r²SCAN+rVV10 run on CmPS₃ in No. 11 finished: crystal density = 6.11 g/cm³, decomposition energy (negative if stable) = 54 meV/atom, energy of cohesion = 4.65 eV atom⁻¹
r²SCAN+rVV10 run on ZrVTe₄ in No. 139 finished: crystal density = 6.81 g/cm³, decomposition energy (negative if stable) = 303 meV/atom, energy of cohesion = 3.99 eV atom⁻¹, DOS at the Fermi level = 0.43 per eV per atom
r2SCAN meta-GGA run on Ag2Se in Pnma finished: crystal density = 7.997 g/cm³, average nearest-neighbour interatomic distance = 2.712 angstrom, a-axis length = 7.163 angstrom, unit-cell edge length b = 4.893 angstrom, unit-cell parameter c = 6.984 angstrom, shortest interatomic distance involving Ag = 2.658 angstrom [measured: Ag2Se (P212121): density = 8 g/cm³]
r2SCAN meta-GGA run on Ag2UV2Se6 in C2/m finished: Js = 0.27 T
r2SCAN meta-GGA run on W₃Cr₂ in No. 123 (remark: metallic, and in good metals electrons carry most of the heat) finished: ratio of bulk modulus to shear modulus = 2.11, compressional wave velocity = 5.59 km/s, S-wave velocity VS = 3.01 km/s, mean sound velocity vm = 3.36 km/s, Debye temperature = 414 K, κ_min = 1.1 W/mK
r²SCAN+rVV10 run on tin arsenide in No. 12 finished: formation energy from the elements = -0.1 eV atom⁻¹
r2SCAN meta-GGA run on La₂Ga₂Sn in No. 127 finished: closest Ga–Ga contact distance = 2.56 angstrom, minimum gallium–tin bond distance d_min = 2.98 angstrom, minimum lanthanum–gallium bond distance d_min = 3.20 angstrom
r2SCAN meta-GGA run on Ti₅Sn₃ in No. 193 finished: Sn-site Vzz = 11.3 ×10²¹ V/m², asymmetry parameter of the electric field gradient at Sn = 0.88